First-principles data

[r2SCAN] PaK2Te3O12 [R-3m]: ΔHf = -1.78 eV per atom
[r²SCAN+U] Pu2HCl3 [C2/m]: ΔHf = -1.83 eV per atom
[r2SCAN] ReLi2NaRb2O6 [C2/m]: ΔHf = -1.92 eV per atom
[r²SCAN+rVV10] Ta3Sr2Cs3O10 [I4/mmm]: ΔHf = -2.92 eV per atom